First-principles data

- trigonal TiPt2Se3Te3 (#156): BEEF-vdW unit cell volume 230.1 Å³, number of formula units Z 1
- rhombohedral Bi17Se4 (#166): r²SCAN+D4 unit cell volume (hexagonal axes, 63 atoms) 2134 Å³
- NbCo3Ge2 (P4/mmm): DFT-PBEsol unit cell volume (6 atoms) 73.96 Å³
- tetragonal LaRu2P2 (#139): PET-OMAD-S (machine-learned potential) unit cell volume 170.7 Å³, number of atoms in the cell 10
- orthorhombic C2H6O6Sr (#19): r²SCAN+rVV10 unit cell volume 607.2 Å³, number of formula units Z 4
- Na4Cu2Te2S (Cmcm): DFT-r2SCAN unit cell volume (Z = 4) 994.7 Å³, volume per atom 27.63 Å³
- cubic rhodium aluminide (#198): DFT-PBEsol unit cell volume (Z = 4) 109.1 Å³
- rhombohedral Fr4CdAs2 (#166): r²SCAN+rVV10 unit cell volume (hexagonal axes, 21 atoms) 1023 Å³
- trigonal TlSnSbBr6 (#149): HSE12s unit cell volume (Z = 1) 351.9 Å³
- trigonal Mg3CdZn2O6 (#156): DFT-PBEsol unit cell volume (12 atoms) 120.8 Å³, volume per atom 10.06 Å³
- tetragonal SrScPt2Zn (#119): DFT-PBEsol unit cell volume (10 atoms) 206.6 Å³
- otavite (CdCO3) (R-3c): optB86b-vdW unit cell volume (hexagonal axes) 346.8 Å³, number of formula units Z 6
- tetragonal Rb2SCl4IBr (#107): DFT (LDA) (remark: doubtful: it relaxed to a cell whose proportions differ from the given one's by over 8%) unit cell volume 480.9 Å³, number of formula units Z 2
- Fe2AlGe (P4/mmm): optB86b-vdW unit cell volume 46.54 Å³, number of atoms in the cell 4
- rhombohedral Ga4AlN2P3 (#160): PET-OMat-S (machine-learned potential) unit cell volume (hexagonal axes) 503.5 Å³, number of formula units Z 3
- rhombohedral lanthanum fluoride sulfide (#166): DFT-PBEsol unit cell volume (hexagonal axes) 405.5 Å³, number of atoms in the cell 18
- VMn3Se6 (R-3): SevenNet-0 (machine-learned potential) unit cell volume (hexagonal axes, 30 atoms) 625.3 Å³
- cubic Fe8Co7Ni (#221): DFT-r2SCAN unit cell volume 182.7 Å³, number of atoms in the cell 16, volume per atom 11.42 Å³
- tetragonal YCuTl5 (#123): HSEsol unit cell volume 170.3 Å³, number of formula units Z 1
- orthorhombic In2NP (#25): DFT-r2SCAN unit cell volume (Z = 3) 240.9 Å³
- orthorhombic MnCo4Al2Cd (#47): DFT-HSE06 (remark: doubtful: the cell isn't fully relaxed) unit cell volume 112.4 Å³, number of formula units Z 1
- monoclinic Rb2Mg2S3 (#12): r²SCAN+rVV10 unit cell volume (14 atoms) 380.4 Å³, volume per atom 27.17 Å³
- tetragonal BiScTe (#129): r²SCAN+rVV10 unit cell volume (Z = 2) 169.6 Å³
- Al2MoO6 (P21/c): DFT-r2SCAN unit cell volume (36 atoms) 364.0 Å³
- hexagonal NbCu2Al (#194): PET-OMat-S (machine-learned potential) unit cell volume (8 atoms) 116.0 Å³
- A7 antimony: MACE-MPA-0 (machine-learned potential) (remark: doubtful: it relaxed to a cell whose proportions differ from the given one's by over 8%) unit cell volume (hexagonal axes, 6 atoms) 194.2 Å³
- Ag2GeS3 (Cc): DFT-PBEsol unit cell volume (24 atoms) 517.7 Å³
- triclinic K2Au3Si4O8 (#2): DFT-r2SCAN unit cell volume 292.1 Å³, number of atoms in the cell 17
- trigonal LaAl2Ge2 (#164): r²SCAN+rVV10 unit cell volume (5 atoms) 111.4 Å³
- trigonal CsP3O8 (#147): r²SCAN+rVV10 unit cell volume (12 atoms) 162.6 Å³, volume per atom 13.55 Å³
- tetragonal LaPtAgPbSn (#129): DFT-PBEsol unit cell volume (10 atoms) 237.2 Å³, volume per atom 23.72 Å³
- orthorhombic CsCdSbTe2S (#36): r²SCAN+rVV10 unit cell volume 819.4 Å³, number of atoms in the cell 24